DFT results

MS-PBEl run on tetragonal Co-Pt compound CoPt (space group P4/nmm) finished: cell volume (4 atoms) = 51.75 Å³
DFT (r2SCAN) run on MgSn2Sb2 (space group Cmc21) finished: cell volume (Z = 4) = 586.3 Å³, volume per atom = 29.32 Å³
EAM (force field) run on orthorhombic Cu-Al compound CuAl4 (space group Immm) finished: cell volume (10 atoms) = 143.1 Å³
DFT (r2SCAN) run on rhombohedral silver tantalum tungsten oxide Ag16Ta15WO48 (space group R-3) finished: cell volume (hexagonal axes) = 2902 Å³, number of atoms in the cell = 240
DFT (r2SCAN) run on hexagonal Ca3As2P (space group P-62m) finished: cell volume = 307.8 Å³, number of formula units Z = 2
PBE+D3(BJ) run on rhombohedral indium sulfide InS (space group R3m) finished: cell volume (hexagonal axes) = 314.8 Å³, number of atoms in the cell = 12, volume per atom = 26.23 Å³
DFT (r2SCAN) run on tetragonal Mg-Pd compound Mg2Pd (space group I4/mmm) finished: cell volume = 106.5 Å³, number of atoms in the cell = 6
TM run on orthorhombic In4NP2As (space group Pmm2) finished: cell volume (Z = 1) = 185.1 Å³
DFT (r2SCAN) run on orthorhombic Ta-Nb compound TaNb (space group Cmmm) finished: cell volume = 72.24 Å³, number of formula units Z = 2, volume per atom = 18.06 Å³
DFT (r2SCAN) run on orthorhombic Li-Al compound Li2Al (space group Cmcm) finished: cell volume (Z = 4) = 198.6 Å³
rVV10 run on triclinic gold bromide AuBr3 (space group P-1) finished: cell volume = 243.6 Å³, number of atoms in the cell = 8
SevenNet-l3i5 (machine-learned potential) run on monoclinic Cd2Cu4SiGeS8 (space group Pm) finished: cell volume = 319.0 Å³, number of formula units Z = 1
MACE-MPA-0 (machine-learned potential) run on Au4Zn (space group R-3m) finished: cell volume (hexagonal axes, Z = 3) = 262.8 Å³
r²SCAN+rVV10 run on LaScAl4 (space group R-3m) finished: cell volume (hexagonal axes) = 729.0 Å³, number of atoms in the cell = 36
TPSS run on rhombohedral Pb2GeSi (space group R3m) finished: cell volume (hexagonal axes) = 341.0 Å³, number of formula units Z = 3
MACE-MPA-0 (machine-learned potential) run on orthorhombic CuSrO2 finished: cell volume (Z = 4) = 221.7 Å³
DFT (r2SCAN) run on orthorhombic holmium rhenium boride Ho2ReB6 (space group Pbam) finished: cell volume (Z = 4) = 384.5 Å³
DFT (r2SCAN) run on hexagonal tin germanide SnGe (space group P6_3/mmc) finished: cell volume = 97.01 Å³, number of formula units Z = 2, volume per atom = 24.25 Å³
DFT (PBEsol) run on monoclinic HgZnMg2Si4As8 (space group Pm) finished: cell volume (16 atoms) = 372.2 Å³, volume per atom = 23.26 Å³
PET-MAD-S 1.6 (machine-learned potential) run on MgIn2HfO6 (space group R-3) finished: cell volume (hexagonal axes) = 372.5 Å³, number of atoms in the cell = 30
SevenNet-0 (machine-learned potential) run on InSc2AlO6 (space group R3) finished: cell volume (hexagonal axes, 30 atoms) = 342.1 Å³
MACE-MPA-0 (machine-learned potential) run on orthorhombic hafnium tin oxide HfSnO4 (space group Pmn2_1) finished: cell volume (Z = 2) = 127.5 Å³
DFT (r2SCAN) run on cubic gadolinium hafnium oxide Gd2Hf2O7 (space group Fd-3m) finished: cell volume = 1170 Å³, number of formula units Z = 8
DFT (PBEsol) run on trigonal tantalum niobium vanadium carbide Ta2Nb3VC6 (space group P3m1) finished: cell volume (12 atoms) = 127.6 Å³
DFT (r2SCAN) run on cubic Ba-Ca-Rh compound Ba2Ca6Rh (space group Fm-3m) finished: cell volume (Z = 4) = 1552 Å³, volume per atom = 43.12 Å³
DFT (r2SCAN) run on tetragonal lead lanthanum sulfide PbLa2S4 (space group I-42d) finished: cell volume (Z = 4) = 685.2 Å³, volume per atom = 24.47 Å³
DFT (r2SCAN) run on orthorhombic strontium chromium oxide Sr2CrO3 (space group Immm) finished: cell volume (12 atoms) = 180.7 Å³
DFT (r2SCAN) run on tetragonal CuAgFrPo2 (space group I-4m2) finished: cell volume (10 atoms) = 338.9 Å³
DFT (r2SCAN) run on La2Rh4Ga3Ge (space group P-4m2) finished: cell volume (Z = 1) = 187.9 Å³
DFT-LDA run on orthorhombic Ga4PSb3 (space group Pmm2) finished: cell volume = 204.5 Å³, number of formula units Z = 1
DFT (r2SCAN) run on C6H2N2TeBr2 (space group P21/c) finished: cell volume (Z = 4) = 850.2 Å³, volume per atom = 16.35 Å³
PET-OMAD-S (machine-learned potential) run on LiNb3O8 (space group Cm) finished: cell volume = 318.4 Å³, number of atoms in the cell = 24, volume per atom = 13.26 Å³